Calculations on a (10-12)-oriented Be2La2GeSi surface [P-6m2, #187] with r2SCAN meta-GGA yield a surface energy of 1.18 J/m². With r²SCAN+D4, we obtain for a (1 -1 0)-oriented C32H34BO4N surface [P1, #1] a surface energy of 0.14 J/m².